{"formula": "β-white elemental phosphorus", "xc": "r2SCAN+D3(BJ)", "lowest zone-centre optic mode frequency (negative when imaginary) [1/cm]": 22.56}